DFT results

When Cl8Li2SnU [P-1] is calculated with r²SCAN+U, the electrons per atom (filled shells, Cl 3p) is 5.4 and the band centre from the valence band top (filled shells, Cl 3p) is -2.53 eV.

When Ac2CaInN [P4/mmm] is calculated with r²SCAN+rVV10, the field gradient Vzz (In) is -0.31 ×10²¹ V/m², the field gradient's asymmetry (In) is 0.00, the quadrupole coupling size (In) is 5.75 MHz, the highest NQR line (In) is 0.958 MHz, the field gradient Vzz (N) is 1.99 ×10²¹ V/m² and the field gradient's asymmetry (N) is 0.00.

When Co3Li3MnO8 [C2/m] is calculated with r²SCAN+U, the magnetic moment is 0.00 μB/atom.

We ran PET-OMAD-S (machine-learned potential) on Ga2SiTe [I-42d] and found that its bulk modulus is 51 GPa.

We ran r²SCAN on F6GdK2 [P-62m] and found that its electrons per atom (filled shells, F 2p) is 5.6 and its band centre from the valence band top (filled shells, F 2p) is -1.22 eV.

We ran HSE06 + SOC on electrons in triclinic B2Mg2O5 and found that its Seebeck coefficient at 300 K (doping 1e+18 per cm³) is -401 μV/K, its Seebeck coefficient at 300 K (doping 1e+19 per cm³) is -210 μV/K and its Seebeck coefficient at 300 K (doping 1e+20 per cm³) is -66 μV/K.

We ran r²SCAN on CHf4NP2 [P-3m1] and found that its interband ε2 (3 eV) is 13 and its interband ε2 (5 eV) is 8.0.

When La2O2(CN2) [P-3m1] (at 300 K) is calculated with r²SCAN, the median speed (heat carriers along the worst direction) is 2.1 km/s and the median lifetime (heat carriers along the worst direction) is 11 ps.

We ran HSE on GeReRhRu [F-43m] and found that its lowest optical phonon at the zone centre (negative if imaginary) is -212.4 cm⁻¹.

When Co2Nb3Si [Fd-3m] is calculated with r²SCAN, the highest phonon frequency is 401 cm-1, the mean phonon frequency is 207 cm-1, the Debye temperature of the mean phonon frequency is 396 K, the widest phonon gap is 19 cm-1, the zero point energy is 38.4 meV/atom and the isochoric specific heat at 298 K is 0.321 J/(g K).

We ran r²SCAN+rVV10 on Im-3m Ta(110) on I-42m Zr3GeO8(101), fit 2 and found that its shortest distance across is 2.05 Å and its interface dipole is 2.07 eV.

We ran r²SCAN on In2S3 [Fddd] and found that its highest polar longitudinal frequency is 309 cm-1.

We ran HSE06 + SOC on holes in AlCa2O6Sb [P21/c] and found that its highest power factor over relaxation time (300 K) is 17 ×10¹⁰ W/(m K² s), its highest power factor over relaxation time (600 K) is 34 ×10¹⁰ W/(m K² s) and its highest power factor over relaxation time (900 K) is 38 ×10¹⁰ W/(m K² s).

When Mo2RuW3 [P4/mmm] is calculated with TPSS, the formation energy is 0.12 eV/atom.

When LaCo6Sn6 [P6/mmm] is calculated with r²SCAN, the bulk modulus is 108 GPa.

When C6H10CdN4O8S2 [P21/c] is calculated with r²SCAN+rVV10, the hole mass (along c) is 2.0 m_e, the hole mass (along b) is 11 m_e and the hole mass (normal to the bc plane) is 24 m_e.

When Al2Co2NiPt [P-4m2] is calculated with HSE (remark: doubtful), the volume is 15.2 Å³/atom.

We ran r²SCAN+U on FO2W [C2/c] and found that its free path beyond which half of the heat is carried at 300 K by the Boltzmann equation in r2SCAN+U is 11.6 nm, its share of the heat-carrying phonons' scattering that is by four-phonon collisions at 300 K by the Boltzmann equation in r2SCAN+U is 13.8 % and its share of the lattice thermal conductivity in r2SCAN+U at 300 K that is left in grains of 50 nm is 78.8 %.

We ran r²SCAN+rVV10 on CrSc2Se6Tl3 [C2/m] and found that its energy above hull is 20 meV/atom, its cohesive energy is 4.14 eV/atom, its density is 6.86 g/cm³ and its formation energy with spin-orbit coupling is -1.155 eV/atom.

When NTi3 [R-3c] is calculated with r²SCAN, the states at the Fermi level is 0.75 per eV per atom.

When Cu2O2SeTeY2 [P4mm] is calculated with r²SCAN + SOC, the undoped conductivity over relaxation time (a, 900 K) is 0.0011 ×10¹⁸ per Ω m s and the undoped conductivity over relaxation time (c, 900 K) is 0.00037 ×10¹⁸ per Ω m s.

We ran HSE06 + SOC on electrons in InLaO3 [Imma] and found that its Seebeck coefficient at 900 K (doping 1e+18 per cm³) is -528 μV/K, its Seebeck coefficient at 900 K (doping 1e+19 per cm³) is -332 μV/K and its Seebeck coefficient at 900 K (doping 1e+20 per cm³) is -150 μV/K.

We ran r²SCAN on AlMoNbTi [F-43m] and found that its colour CIELAB (L*) is 78, its colour CIELAB (a*) is 0.00, its colour CIELAB (b*) is -2 and its colour CIELAB (C*) is 2.

We ran r²SCAN+rVV10 on C9H11N3O2 [Cc] and found that its mean Bader charge (C) is 0.23 e, its mean Bader charge (H) is 0.20 e, its mean Bader charge (O) is -0.80 e and its mean Bader charge (N) is -0.87 e.

We ran r²SCAN+rVV10 on LaNaPo2 [R-3m] and found that its field gradient Vzz (Na) is 0.00 ×10²¹ V/m², its field gradient Vzz (La) is 0.98 ×10²¹ V/m², its field gradient's asymmetry (La) is 0.00, its quadrupole coupling size (La) is 4.89 MHz, its highest NQR line (La) is 1.05 MHz and its field gradient Vzz (Po) is 0.143 ×10²¹ V/m².

We ran r²SCAN on ScTiZr [Cmcm] and found that its formation energy is 0.07 eV/atom.

When Ba4PtSi3 [Pmm2] is calculated with r²SCAN, the unscreened plasma energy of free electrons is 2.04 eV, the least unscreened plasma energy over polarisations is 0.66 eV, the lowest plasmon is 10.10 eV, the sunlight absorbed by an opaque piece is 56 %, the daylight through a 10 nm film is 39 % and the width of hyperbolic range is 0.10 eV.

We ran r²SCAN on BaAl2GeSi [P3m1] (remark: metallic, and in good metals electrons carry most of the heat) and found that its bulk over shear modulus is 1.51, its longitudinal sound speed is 5.29 km/s, its transverse sound speed is 3.13 km/s, its mean sound speed is 3.47 km/s, its Debye temperature is 356 K and its minimum lattice thermal conductivity is 0.76 W/(m K).

We ran r²SCAN on Ga5IrSc3 [P-62m] and found that its electrons per atom (filled shells, Ga 4p) is 2.4 and its band centre from the Fermi level (filled shells, Ga 4p) is -3.08 eV.

When BiSbOS2 [P4/nmm] is calculated with r²SCAN+rVV10, the volume is 20.8 Å³/atom.

We ran r²SCAN on a La contact on Si(111) and found that its interface energy is -2.55 J/m².

When Fe2As [P4/nmm] is calculated with r²SCAN, the largest spin moment within a sphere is 2.94 μB. Experimentally, Fe2As (P4/nmm) has an ordered moment of 1.28 μB (for Fe, 290 K, Fe I site).